Computed values

compound, symmetry, case, theory, magnetization M [Bohr magnetons per atom]
TiScO3, "Pnma, No. 62", -, r²SCAN+U, 0.2
MnLi2Cl4, "I4/mmm, No. 139", -, r²SCAN+U+rVV10, 0.0
VBiO4, "I4/mcm, No. 140", -, DFT (PBE), 0.0
PbSr, "P4/mmm, No. 123", -, DFT (PBE), 0.0
HgRbCs2F5, "Pmm2, No. 25", -, r2SCAN meta-GGA, 0.0
orthorhombic CaKF3, "Pnma, No. 62", -, r²SCAN+rVV10, 0.0
BaZrAs2O8, "P-3m1, No. 164", -, r2SCAN meta-GGA, 0.0
CuAuF5, P-1, -, r2SCAN meta-GGA, 0.0
NH4TiOF3, Pma2, -, r²SCAN+rVV10, 0.0
RbNa2ScB2O6, "P-3m1, No. 164", -, BEEF-vdW, 0.0
AlNi, R-3m, on the lattice of AlCu, DFT-LDA, 0.0
AgF3, "R-3c, No. 167", -, HSE06 hybrid DFT, 0.0